| Crystal | Space group | System | measured | Method | Remark | Result |
|---|---|---|---|---|---|---|
| triclinic BiLi2RbBr3Cl3 | P1, #1 | -0.5% biaxial strain in the (100) plane | - | r2SCAN | - | E(ε) − E(0) 0.122 meV/atom; half-trace of the in-plane stress tensor (compression negative) -0.122 GPa |
| tetragonal CuRu5V4 | P4/mmm, #123 | - | - | r2SCAN | - | imaginary part of the interband dielectric function at 0.5 eV 62; imaginary part of the interband dielectric function at 0.75 eV 49; imaginary part of the interband dielectric function at 1 eV 45; imaginary part of the interband dielectric function at 1.25 eV 47; imaginary part of the interband dielectric function at 1.5 eV 48; imaginary part of the interband dielectric function at 2 eV 45 |
| SnP | I4mm | - | - | PBEsol with spin–orbit coupling | - | electrical resistivity at 300 K 7.7 uOhm cm |
| monoclinic C13H10CuN2O4 | P21, #4 | - | - | HSE06 | - | computed E_g (monolayer) 3.76 eV |
| Al2Si4O10(O2) | P-1 | neutral Al vacancy, Al-rich | - | r²SCAN+rVV10 | - | energy of formation 11.31 eV |
| cubic Re2WGe | Fm-3m, #225 | - | - | r2SCAN | - | computed E_g 0.00 eV |
| tetragonal zircon BiVO4 | I41/amd | - | BiVO4 (C2/c): bulk modulus = 150 GPa | PET-OMat, Reuss's bound at 300 K, on a structure that the potential relaxed and DFT didn't | - | bulk elastic modulus 103 GPa |
| BaAuGe2 | Cmcm | - | - | r2SCAN | - | main component V_zz of the EFG tensor at Ba 2.54 ×10²¹ V/m²; EFG asymmetry (Ba) 0.68; modulus of the barium nuclear quadrupole coupling e²Qq/h 14.5 MHz; highest zero-field quadrupole resonance frequency of the Ba nuclei 7.78 MHz |
| Mg2PN3 | Cmc21 | Li on Mg's site, in the growth that favours it most | - | r²SCAN with HSE06 band edges | further charges may be stable | defect formation energy at the valence band maximum (q = 0) 1.77 eV; defect formation energy at the valence band maximum (q = -1) 2.44 eV |
| tetragonal Ce2SbON | I-4m2, #119 | - | - | r2SCAN | - | electron mass m* in the basal (ab) plane 33 m0; electron effective mass along c 22 m0 |
| Li2PbGeSe4 | I-42m | - | - | r²SCAN shifted to the HSE06 gap | - | n_∞ 2.78; ε_∞ 7.72; real refractive index (589 nm) 3.16; double refraction at long wavelengths 0.028; Δn at 589 nm 0.044; direct absorption edge (α = 1 μm⁻¹) 2.59 eV |
| Mn2CoSi | I4/mmm | - | - | r2SCAN | - | mean atomic volume 11.4 Å³ per atom |